Sr4Bi2Te [I-42d] was studied in r2SCANh, where its magnetic moment equals 0.00 μB/formula unit.

cinnabar-type HgSe [P3221] was studied in r2SCAN+D4, where its magnetic moment equals 0.00 μB/formula unit.

Within r2SCAN+rVV10, PdPtAg2 [R-3m] is found to have a magnetic moment of 0.00 μB/formula unit.

Ir2ZnGe2 [P-4c2] was studied in DFT-r2SCAN, where its magnetic moment equals 0.00 μB/formula unit.